Within r²SCAN+rVV10 and r²SCAN, Ba<sub>2</sub>ScGaTe<sub>5</sub> (Cmc2<sub>1</sub>) is found to have a largest thin-film piezoelectric coefficient e<sub>31</sub>,f of 0.39 C m⁻² and a maximum energy harvesting figure of merit of 1.1 GPa.